Computed values

With r²SCAN+rVV10, we obtain for Na3BiO4 (P2/c, #13) a unit cell volume (16 atoms) of 203.2 Å³ and a volume per atom of 12.70 Å³. With r²SCAN+rVV10, we obtain for AgHI (C2/m, #12) a unit cell volume of 313.2 Å³, a number of atoms in the cell of 12 and a volume per atom of 26.10 Å³. Calculations on Cs2BiF6 (Fm-3m, #225) with DFT (PBEsol) yield a unit cell volume (Z = 4) of 806.2 Å³. Calculations on PuO2Cl2 (Pnma, #62) with r²SCAN+U yield a unit cell volume (Z = 4) of 433.6 Å³ and a volume per atom of 21.68 Å³.